Ba2CuAs2O8 (#12) was studied in r²SCAN+U, where its total magnetic moment equals 0.00 μB per formula unit.
K2Cs6O (#139) was studied in r²SCAN+rVV10, where its magnetic moment per formula unit equals 1.12 μB.
Al2CaSb2O7 (#148) was studied in hybrid DFT (HSE06), where its net magnetic moment equals 0.00 μB/formula unit.
Within DFT (r2SCAN), HfLiF5 (#82) is found to have a magnetic moment per formula unit of 0.00 μB.
BaGaF5 (P212121) was studied in r²SCAN+rVV10, where its total magnetic moment equals 0.00 μB per formula unit.
L12 Ni3Fe was studied in optB88-vdW, where its magnetic moment per formula unit equals 4.65 μB.
Within DFT (PBEsol), spinel FeCr2S4 (Fd-3m) is found to have a magnetic moment of 2.0 μB/formula unit.
Within r²SCAN+U, NiHg3Cs2O6 (#148) is found to have a net magnetisation per formula unit of 0.00 μB.
Within DFT (r2SCAN), Ru4Ta3Zr (#47) is found to have a magnetic moment of 1.37 μB/formula unit.
AgCo (#194) was studied in DFT (PBEsol) (remark: another spin order may be lower), where its net magnetic moment equals 1.74 μB/formula unit.
Within r²SCANh, lithium nitrate (LiNO3) (#167) is found to have a net moment per formula unit of 0.00 μB.
zinc silicon nitride (ZnSiN2) (#92) was studied in DFT (r2SCAN), where its total spin moment per formula unit equals 0.00 μB.
Gd2AgZn (P4/mmm) was studied in optB88-vdW+U+SOC (remark: another spin order may be lower), where its magnetic moment equals 14.83 μB per formula unit.
MnGa2S4 (P-3m1) was studied in hybrid DFT (HSE06) (remark: not the ground state), where its net moment per formula unit equals 5.00 μB.
Mg2Te3O8 (#15) was studied in hybrid DFT (HSE06), where its total magnetic moment equals 0.00 μB per formula unit.
Within DFT (r2SCAN), Li2NaBr3 (#164) is found to have a net magnetic moment of 0.00 μB/formula unit.